{"compound": "Ba8Pd2As", "space_group": "P-1", "method": "r2SCAN+rVV10", "overall nucleus-to-nucleus thickness of the 2D sheet [angstrom]": 3.64, "repeat distance per layer in the bulk [angstrom]": 7.60, "distance of closest approach between atoms of different layers [angstrom]": 4.75}